We ran PET-OMat-S (machine-learned potential) on Hf2RhAu3 (P4mm) and found that its volume of the unit cell (Z = 1) is 108.3 Å³.
When monoclinic C14H24Ge2 (C2/m) is calculated with r²SCAN+D3(BJ), the unit cell volume (Z = 2) is 779.9 Å³.
We ran optB88-vdW on orthorhombic calcium iridium oxide CaIrO3 (Cmcm) and found that its volume of the unit cell (Z = 4) is 229.0 Å³.
We ran SevenNet-l3i5 (machine-learned potential) on rhombohedral chromium cobalt tin silicide Cr4Co8Sn3Si (R-3m) and found that its unit cell volume (hexagonal axes) is 620.7 Å³ and its number of formula units Z is 3.